Computed values

Ga<sub>4</sub>AuAg<sub>2</sub> [C2/m, #12] by DFT (r2SCAN) => volume of the conventional unit cell (14 atoms) 256.3 Å³
CoFe2TcO6 [R3] by r²SCAN+U => volume of the unit cell (hexagonal axes) 312.6 Å³, number of atoms in the cell 30
Cr<sub>2</sub>Ni<sub>3</sub>F<sub>12</sub> [R-3, #148] by DFT (PBE) => unit-cell volume (hexagonal axes, Z = 3) 597.2 Å³
WMoTa<sub>2</sub>Si<sub>2</sub>C<sub>6</sub> [Cm, #8] by DFT (r2SCAN) => cell volume V 297.0 Å³, number of formula units Z 2
LiBF<sub>4</sub> [I-4, #82] by hybrid DFT (HSE06) => cell volume V (12 atoms) 191.4 Å³
(NH4)2BeF4 [Pnma] by r²SCAN+rVV10 => cell volume V (Z = 4) 453.0 Å³
HfTiO4 [P21212] by DFT (r2SCAN) => volume of the unit cell (12 atoms) 134.8 Å³
HgPbSe2 [Pmc21] by DFT (r2SCAN) => conventional cell volume 267.8 Å³, number of formula units Z 2, volume per atom 33.48 Å³